According to r²SCAN, a (01-18)-oriented rhombohedral GaNi<sub>4</sub>Zr<sub>4</sub>Ge<sub>2</sub>As surface [R3m, #160] (spin-unpolarized) (remark: may be polar) has a surface energy per unit area of 1.98 J m-2.
At the r2SCAN+U level, a (010)-oriented monoclinic NiZnSi<sub>2</sub>O<sub>6</sub> surface [C2/c, #15] shows a surface ionization potential of 7.20 eV.
At the r²SCAN level, rhombohedral CaHfB<sub>2</sub>O<sub>6</sub> [R-3, #148] shows a modulus of elasticity in shear of 61.6 GPa, a modulus of elasticity in tension of 159 GPa, a negative ratio of transverse to axial strain of 0.29, a calculated density of 4.97 g/cm3, a bulk modulus B of 118 GPa and a universal anisotropy index (5G_V/G<sub>R</sub> + K<sub>V</sub>/K<sub>R</sub> − 6) of 1.3.
According to MACE-MPA-0 (machine-learned potential), TaSi3CGe3 [R3m] has a G<sub>Hill</sub> of 26.90 GPa, an isotropic Young's modulus in the Voigt–Reuss–Hill (VRH) scheme of 74.23 GPa, a c<sub>11</sub> of 148.5 GPa, a c<sub>12</sub> of 87.54 GPa, a c<sub>13</sub> of 74.12 GPa and a c<sub>33</sub> of 157.9 GPa.
At the EAM (force field) level, hexagonal Ag<sub>2</sub>Ti [P6/mmm, #191] shows a G<sub>Hill</sub> of 31.45 GPa, an isotropic Young's modulus in the Voigt–Reuss–Hill (VRH) scheme of 86.54 GPa, a c<sub>11</sub> of 174.0 GPa, a c<sub>12</sub> of 101.0 GPa, a c<sub>13</sub> of 66.48 GPa and a c<sub>33</sub> of 230.5 GPa.
At the r2SCAN+rVV10 level, monoclinic ZrInCuTe<sub>4</sub> [P2/m, #10] shows a magnetic moment of 0.00 μB per atom.
According to r2SCAN+U, hexagonal HfMn<sub>2</sub>Ba<sub>3</sub>O<sub>9</sub> [P6<sub>3</sub>/mmc, #194] has a single-crystal elastic constant C11 of 267 GPa, a single-crystal elastic constant C12 of 83.2 GPa, a single-crystal elastic constant C13 of 79.5 GPa, a single-crystal elastic constant C33 of 301 GPa and a single-crystal elastic constant C44 of 78.9 GPa.
At the r²SCAN level, orthorhombic ordered Sn<sub>0.375</sub>Si<sub>0.125</sub>Ge<sub>0.5</sub> [Amm2, #38] ((100) plane strained biaxially by +0.5%) shows a lowest q = 0 optical phonon frequency ν<sub>opt</sub> (minus sign if imaginary) of 46.21 cm⁻¹.
At the r²SCAN level, orthorhombic thallium metavanadate [Pbcm, #57] shows a mean vibrational wavenumber of the Tl sublattice of 40 cm⁻¹, a mean vibrational wavenumber of the V sublattice of 397 cm⁻¹ and a mean vibrational wavenumber of the O sublattice of 397 cm⁻¹.
According to SOGGA, cubic PdCoAs [F-43m, #216] (remark: without LO-TO splitting) has a highest-frequency Γ mode without LO–TO splitting of 251 cm⁻¹.
According to r2SCAN+U, orthorhombic Ni<sub>4</sub>ZnO<sub>5</sub> [Immm, #71] (at 300 kelvin) has a frequency below which phonons contribute 50% of κ<sub>L</sub> in 100 nm grains of 124 cm⁻¹ and a frequency below which phonons contribute 90% of κ<sub>L</sub> in 100 nm grains of 281 cm⁻¹.
At the r²SCAN level, orthorhombic VHfB<sub>3</sub> [Cmcm, #63] shows an imaginary part of the dielectric constant due to interband transitions at 0.5 eV of 65, an imaginary part of the dielectric constant due to interband transitions at 0.75 eV of 44, an imaginary part of the dielectric constant due to interband transitions at 1 eV of 36, an imaginary part of the dielectric constant due to interband transitions at 1.25 eV of 31, an imaginary part of the dielectric constant due to interband transitions at 1.5 eV of 27 and an imaginary part of the dielectric constant due to interband transitions at 2 eV of 21.
According to r²SCAN, rhombohedral AgPd<sub>2</sub>Ba<sub>3</sub> [R-3c, #167] has a main component V<sub>zz</sub> of the EFG tensor at Ba of 10.4 ×10²¹ V/m², an asymmetry parameter of the electric field gradient at Ba of 0.30, a Ba NQCC (absolute value) of 59.5 MHz, a highest pure quadrupole resonance frequency of barium of 30.2 MHz, a main component V<sub>zz</sub> of the EFG tensor at Pd of -14.3 ×10²¹ V/m² and an asymmetry parameter of the electric field gradient at Pd of 0.00.
According to r2SCAN+U, orthorhombic Co<sub>2</sub>SeO<sub>3</sub>F<sub>2</sub> [Pnma, #62] has a Bader volume averaged over Co sites of 9.4 Å^3, a Bader volume averaged over Se sites of 14.3 Å^3, a Bader volume averaged over O sites of 13.1 Å^3 and a Bader volume averaged over F sites of 12.5 Å^3.
According to r²SCAN, tetragonal AlAg<sub>8</sub> [I4/mmm, #139] (fixed Ag<sub>8</sub>Pb cell) has a calculated electronic band gap of 0.00 eV.
At the r²SCAN level, tetragonal In<sub>2</sub>Ni<sub>4</sub>N [I4/mmm, #139] shows a reflection dip wavelength λ<sub>dip</sub> of 560 nm and a dip reflectivity R<sub>dip</sub> of 40 %.
At the PBEsol+DMFT at 600 K with a fixed double counting, paramagnetic level, Mn2Fe5Al [P4/mmm] (double counting: fixed, bands: pbesol, kelvin: 600) shows a DMFT-calculated electronic gap of the paramagnet of 0.0 eV, a long-time local moment from DMFT of 2.77 μ_B and a maximum DMFT instantaneous local moment √⟨m_z²⟩ of 3.12 μ_B.
At the r2SCAN+rVV10 level, monoclinic CeRb<sub>3</sub>Sb<sub>2</sub>Te<sub>6</sub> [C2/m, #12] shows a main component V<sub>zz</sub> of the EFG tensor at Sb of -1.83 ×10²¹ V/m², an asymmetry parameter of the electric field gradient at Sb of 0.02, a Sb NQCC (absolute value) of 24.1 MHz and a highest pure quadrupole resonance frequency of antimony of 7.22 MHz.
At the r²SCAN level, NaSr6Nb(BO3)6 [R-3] shows a ΔE<sub>f</sub> of -2.96 eV per atom.
According to LDA, trigonal Mn<sub>6</sub>CN<sub>2</sub> [P-31m, #162] (at a pressure of 15 GPa) (remark: doubtful: it relaxed to a cell whose proportions differ from the given one's by over 8%) has an electronic density of states near the Fermi level (within about 0.2 eV) of 1.038 states/eV per atom and a max. atomic spin moment m<sub>s</sub> of 0.000 μ_B.
At the r2SCAN+U shifted to the HSE06 gap level, trigonal TlCrS<sub>2</sub>O<sub>8</sub> [P-3, #147] shows a n<sub>⊥c</sub> (λ = 589 nm) of 1.78 and an index of refraction along c at a wavelength of 589 nm of 1.79.
At the r2SCAN with HSE06 band edges level, N<sub>B</sub> in w-boron nitride [P6<sub>3</sub>mc, #186] shows a no-phonon line energy for electron trapping by the defect in charge state +1 of 3.78 eV, a reorganization energy for electron capture by the q = +1 defect of 0.86 eV, a mean phonon energy E<sub>ph</sub> for capture of an electron by the +1 charge state of 122 meV, a lower bound on the electron–phonon coupling strength (Huang–Rhys S) for electron capture at defect charge +1 of 7.1, a classical activation energy for non-radiative electron capture by a centre of charge +1 of 2.46 eV and a peak emission energy E<sub>em</sub> for electron capture at charge +1 (if radiative) of 2.92 eV.
At the r²SCAN level, L12 Ru<sub>3</sub>Nb ((111) plane strained biaxially by -1.6%) shows an electronic density of states near the Fermi level (within about 0.2 eV) of 1.004 states/eV per atom, an average v<sub>F</sub> of 5.261 10⁵ m/s, a strain energy of 14.50 meV/atom and a mean in-plane normal stress in the tension-positive convention of -10.39 GPa.
At the PBEsol level, Cu2CoHfSe4 [I-42m] shows a magnetic moment of 0.00 μB per atom.
According to r2SCAN + spin-orbit coupling, triclinic K<sub>2</sub>UO<sub>2</sub>(C<sub>2</sub>O<sub>4</sub>)(SO<sub>4</sub>)·3H<sub>2</sub>O [P-1, #2] has a spin splitting of the valence band of 0.00 meV, a k-linear spin-splitting coefficient of the valence band of 0.00 eV Å, a conduction-band spin splitting of 0.00 meV and a coefficient α of the linear-in-k spin splitting in the conduction band of 0.00 eV Å.
According to r²SCAN, LaScCu2O4 [P-3m1] has a lowest q = 0 optical phonon frequency ν<sub>opt</sub> (minus sign if imaginary) of 37.42 cm⁻¹.
According to r²SCAN, orthorhombic NiZn<sub>2</sub>O<sub>4</sub> [Imma, #74] has a magnetic moment of 0.01 μB per atom.
At the r²SCAN level, orthorhombic InAu<sub>8</sub>Mg<sub>2</sub> [Immm, #71] shows a main component V<sub>zz</sub> of the EFG tensor at Mg of -1.36 ×10²¹ V/m², an asymmetry parameter of the electric field gradient at Mg of 0.32, a Mg NQCC (absolute value) of 6.55 MHz, a highest pure quadrupole resonance frequency of magnesium of 1.93 MHz, a main component V<sub>zz</sub> of the EFG tensor at In of 13.2 ×10²¹ V/m² and an asymmetry parameter of the electric field gradient at In of 0.24.
At the r²SCAN level, hexagonal AlCu<sub>3</sub> [P6<sub>3</sub>/mmc, #194] shows a 3d-projected electron count per Cu site in the occupied bands of 9.7, an occupied Cu 3d band center relative to the Fermi level of -3.54 eV, a 3p-projected electron count per Al site in the occupied bands of 2.8 and an occupied Al 3p band center relative to the Fermi level of -4.05 eV.
According to r2SCAN+rVV10, orthorhombic ErSCl [Pmmn, #59] has an intralayer electron effective mass of 0.71 m_0, a density-of-states mass of conduction electrons of 0.90 m_0, an effective density of states in the conduction band at 300 K of 2.1e+19 per cm³, a splitting between the lowest and second-lowest conduction bands of 0.10 eV, an effective hole mass of 0.65 m_0 and a hole eff. mass (in-plane) of 0.43 m_0.
According to r²SCAN, Sr4Ge5Si2 [P2/m] has a real part of the dielectric function at 633 nm of 0.60 and an imaginary part of the dielectric constant at a wavelength of 633 nm of 16.
At the r²SCAN level, orthorhombic IrFeCr<sub>2</sub>N [Pmm2, #25] shows a volume per atom of 11.7 Å^3/atom.